Mn₂RhB₂ in Cmmm; HSE12s; density of states within about 0.2 eV of the Fermi level 0.222 states/eV per atom; spin polarisation near the Fermi level 9.25 %; largest spin moment on one atom 4.149 μB
Ca2Zn5Si in Cmcm; r2SCAN; colour CIELAB (L*) 81; colour CIELAB (a*) -3; colour CIELAB (b*) 2; colour CIELAB (C*) 4
Ni5AlTe2 in I4/mmm; r²SCAN+rVV10; states at Fermi level with spin-orbit coupling 0.37 per eV per atom
CuMnF₆ in R-3; r²SCAN+U; mean electron mass 4.30 electron masses